Simulation summary

formula; space group; case; functional; result
InAlSi; F-43m; -; PET-OMat-S (machine-learned potential); wavenumber of the lowest-lying optical phonon at the Brillouin zone centre (negative if imaginary) 136.3 1/cm
CuO; P42/mmc; +1.5% biaxial strain in the (001) plane, other dimensions held; DFT-LDA; wavenumber of the lowest-lying optical phonon at the Brillouin zone centre (negative if imaginary) 183.5 1/cm
vacancy-ordered double perovskite Cs2PbCl6; -; -; GGA-PBEsol; wavenumber of the lowest-lying optical phonon at the Brillouin zone centre (negative if imaginary) 44.57 1/cm
TaRuAl2; I-4m2; -; GGA-PBEsol; wavenumber of the lowest-lying optical phonon at the Brillouin zone centre (negative if imaginary) 123.9 1/cm
ScAlN2; R-3m; [0001]–[11-20] shear strain: +1.12%; GGA-PBEsol; "wavenumber of the lowest-lying optical phonon at the Brillouin zone centre (negative if imaginary) 213.9 1/cm; mean clamped-ion dielectric constant 8.047; long-wavelength index of refraction (isotropic average) 2.837"
ScInN2; P4/mmm; -; r2SCAN meta-GGA; wavenumber of the lowest-lying optical phonon at the Brillouin zone centre (negative if imaginary) 169.3 1/cm
half-Heusler TiNiGe; F-43m; under an applied pressure of 12 GPa; GGA-PBEsol; "wavenumber of the lowest-lying optical phonon at the Brillouin zone centre (negative if imaginary) 275.4 1/cm; mean phonon thermal conductivity κph at a temperature of 300 K 33.64 W m-1 K-1; average lattice thermal conductivity of the isotopically pure crystal at 300 K 37.39 W m-1 K-1"
Al2S3; R-3; with the lattice vectors of Cr2S3; CHGNet 0.3.0 (machine-learned potential); wavenumber of the lowest-lying optical phonon at the Brillouin zone centre (negative if imaginary) 29.36 1/cm